Simulation summary

Task: estimate the RPBE harmonic vibrations result for Pt3Sn/Re(0001) at −1% strain, 200 °C.
Answer: M-CO stretch of atop CO 421 cm⁻¹ and C-O stretch of atop CO 2050 cm⁻¹